Task: estimate the r2SCAN result for Al3NAs2 [I-4m2] (at 16 GPa) (remark: doubtful: two programs disagree under PBEsol).
Answer: mean lattice thermal conductivity at 300 K 17.40 W/(m K), lattice thermal conductivity across the c axis at 300 K 22.42 W/(m K) and mean lattice thermal conductivity at 300 K with a single isotope of each element 17.40 W/(m K)

Q: What does r2SCAN give for Zn2MgO3 [I-4m2, No. 119] (under biaxial strain of -1.5% in the (110) plane)?
A: The mean lattice thermal conductivity at 300 K is 33.81 W/(m K), the lattice thermal conductivity across the c axis at 300 K is 37.76 W/(m K) and the mean lattice thermal conductivity at 300 K with a single isotope of each element is 36.60 W/(m K).

Task: estimate the r2SCAN result for 2H delafossite silver aluminum oxide.
Answer: mean lattice thermal conductivity at 300 K 43.69 W/(m K), lattice thermal conductivity across the c axis at 300 K 46.91 W/(m K), lattice thermal conductivity along the c axis at 300 K 37.24 W/(m K) and mean lattice thermal conductivity at 300 K with a single isotope of each element 44.25 W/(m K)

Task: estimate the PET-OMAD-S (machine-learned potential) result for Al4CN2O [I-42m] (at 3 GPa).
Answer: mean lattice thermal conductivity at 300 K 98.13 W/(m K), lattice thermal conductivity across the c axis at 300 K 99.25 W/(m K), lattice thermal conductivity along the c axis at 300 K 95.89 W/(m K) and mean lattice thermal conductivity at 300 K with a single isotope of each element 98.28 W/(m K)

Q: What does PET-OMAD-S (machine-learned potential) give for zincblende aluminium phosphide [F-43m, No. 216] (under biaxial strain of +1.5% in the (111) plane)?
A: The mean lattice thermal conductivity at 300 K is 81.01 W/(m K), the lattice thermal conductivity across the c axis at 300 K is 79.71 W/(m K), the lattice thermal conductivity along the c axis at 300 K is 83.60 W/(m K) and the mean lattice thermal conductivity at 300 K with a single isotope of each element is 81.01 W/(m K).
As measured, unstrained AlP (cubic, F-43m) has a thermal conductivity of 92 W/(m K). As measured, unstrained AlP (zincblende, F-43m) has a thermal conductivity of 90 W/(m K) (298 K) and a thermal conductivity of 0.9 W/(cm K).

Task: estimate the PBEsol result for alpha-GeTe [R3m] (at 2 GPa) (remark: doubtful).
Answer: mean lattice thermal conductivity at 300 K 5.725 W/(m K), lattice thermal conductivity across the c axis at 300 K 5.893 W/(m K) and mean lattice thermal conductivity at 300 K with a single isotope of each element 5.855 W/(m K)
In experiments on GeTe (R3m) at ambient pressure, the thermal conductivity is 5.9 W/(m K) and the thermal conductivity is 7 W/(m K) (300 K).

Task: estimate the r2SCAN result for BaZnOSe [Cmcm].
Answer: mean lattice thermal conductivity at 300 K 2.233 W/(m K) and mean lattice thermal conductivity at 300 K with a single isotope of each element 2.252 W/(m K)

Q: What does r2SCAN give for hafnium germanate [Pmmm, No. 47] (remark: doubtful: two programs disagree under PBEsol)?
A: The mean lattice thermal conductivity at 300 K is 7.716 W/(m K) and the mean lattice thermal conductivity at 300 K with a single isotope of each element is 7.760 W/(m K).

Task: estimate the PET-OMat-S (machine-learned potential) result for ZrMgN2 [R-3m, No. 166] (P = 5 GPa).
Answer: mean lattice thermal conductivity at 300 K 18.39 W/(m K), lattice thermal conductivity across the c axis at 300 K 20.44 W/(m K), lattice thermal conductivity along the c axis at 300 K 14.28 W/(m K) and mean lattice thermal conductivity at 300 K with a single isotope of each element 19.12 W/(m K)

Q: What does PET-OMAD-S (machine-learned potential) give for AgScSe2 [P-3m1, No. 164]?
A: The mean lattice thermal conductivity at 300 K is 1.024 W/(m K), the lattice thermal conductivity across the c axis at 300 K is 1.154 W/(m K), the lattice thermal conductivity along the c axis at 300 K is 0.765 W/(m K) and the mean lattice thermal conductivity at 300 K with a single isotope of each element is 1.026 W/(m K).

Task: estimate the r2SCAN result for CdHg3S4 [P-43m, No. 215] (remark: doubtful).
Answer: mean lattice thermal conductivity at 300 K 0.693 W/(m K) and mean lattice thermal conductivity at 300 K with a single isotope of each element 0.697 W/(m K)

Q: What does PET-MAD-S 1.6 (machine-learned potential) give for Al3GaZn2O8 [R-3m, No. 166] (under biaxial strain of +1.2% in the (0001) plane)?
A: The mean lattice thermal conductivity at 300 K is 20.13 W/(m K), the lattice thermal conductivity across the c axis at 300 K is 18.86 W/(m K), the lattice thermal conductivity along the c axis at 300 K is 22.68 W/(m K) and the mean lattice thermal conductivity at 300 K with a single isotope of each element is 20.67 W/(m K).

Q: What does PET-MAD-S 1.6 (machine-learned potential) give for InAlN2 [P-4m2] (at 6 GPa) (remark: doubtful)?
A: The mean lattice thermal conductivity at 300 K is 132.2 W/(m K), the lattice thermal conductivity across the c axis at 300 K is 149.9 W/(m K), the lattice thermal conductivity along the c axis at 300 K is 96.80 W/(m K) and the mean lattice thermal conductivity at 300 K with a single isotope of each element is 134.1 W/(m K).

Q: What does r2SCAN give for CuAu-ordered Ga2AsP [P-4m2] (1 + 1 superlattice)?
A: The mean lattice thermal conductivity at 300 K is 45.35 W/(m K), the lattice thermal conductivity across the c axis at 300 K is 47.12 W/(m K), the lattice thermal conductivity along the c axis at 300 K is 41.81 W/(m K) and the mean lattice thermal conductivity at 300 K with a single isotope of each element is 46.68 W/(m K).
In the lab, GaP0.5As0.5 (alloy, F-43m) shows a thermal conductivity of 0.14 W/(cm K) (polycrystal, 273 K, Te-, Se- or Si-doped, n = 2-4e18 cm-3).